| Formula | Space group | Case | Functional | Remark | Result |
|---|---|---|---|---|---|
| amorphous Zn0.64In0.22Zr0.14O1.25 | - | - | r2SCAN+rVV10 | a learned potential made the glass | vibrational entropy at 300 K 2.75 k_B per atom; energy of zero-point motion 58.9 meV/atom |
| IrYZr | P-62m | - | r2SCAN | - | energy above hull (E_hull) 71 meV/atom; crystal binding energy relative to isolated atoms 6.40 eV atom⁻¹; electronic DOS g(EF) 0.91 per eV per atom; bare Sommerfeld coefficient 6.42 mJ/(mol K²); mass density 9.29 g/cm^3; formation energy with SOC -0.761 eV atom⁻¹ |
| HfRh2Zn | Immm | - | PBEsol+DMFT | - | electronic specific heat coefficient 2.004 mJ/(mol K²) |
| Pt2Pd2Ni5 | C2/m | (100) surface, 5.2 Å film | PBEsol+DMFT | - | electronic specific heat coefficient 205.29 mJ/(mol K²) |
| AlMg3Sc4 | P4/mmm | - | r2SCAN | - | energy above hull (E_hull) 15 meV/atom; crystal binding energy relative to isolated atoms 3.26 eV atom⁻¹; electronic DOS g(EF) 0.74 per eV per atom; bare Sommerfeld coefficient 13.92 mJ/(mol K²); mass density 2.62 g/cm^3 |
| Ag2Co8Ni | C2/m | - | PBEsol+DMFT | - | electronic specific heat coefficient 350.8 mJ/(mol K²) |
| Ba6CoGe3Ni2 | Cm | - | PBEsol+DMFT | - | electronic specific heat coefficient 32.48 mJ/(mol K²) |
| GeMo6Si | Pm-3 | - | r2SCAN | - | energy above hull (E_hull) 2 meV/atom; crystal binding energy relative to isolated atoms 5.53 eV atom⁻¹; electronic DOS g(EF) 0.45 per eV per atom; bare Sommerfeld coefficient 8.48 mJ/(mol K²); mass density 9.49 g/cm^3 |
| B2Ba2ClGdO6 | P2_1/m | - | r2SCAN | - | S_vib(50 K) 34 J/(mol K); S_vib(100 K) 100 J/(mol K); S_vib(200 K) 208 J/(mol K); S_vib(298 K) 288 J/(mol K); S_vib(600 K) 457 J/(mol K); S_vib(1000 K) 599 J/(mol K) |
| C2Ga2Mo3Ta | P3m1 | - | r2SCAN, quasi-harmonic to first order, at constant pressure, with the electrons' part, if any | - | constant-pressure heat capacity Cp at 300 K computed with the r2SCAN functional 172.8 J/(mol K) |
| AuBa6I3Se2 | C2/m | - | r2SCAN+rVV10 | - | energy above hull (E_hull) 16 meV/atom; crystal binding energy relative to isolated atoms 3.98 eV atom⁻¹; electronic DOS g(EF) 0.33 per eV per atom; bare Sommerfeld coefficient 9.2 mJ/(mol K²); mass density 5.40 g/cm^3; formation energy with SOC -1.729 eV atom⁻¹ |
| Co6Sc3Ti2Zr | Cmmm | - | PBEsol+DMFT | - | electronic specific heat coefficient 50.60 mJ/(mol K²) |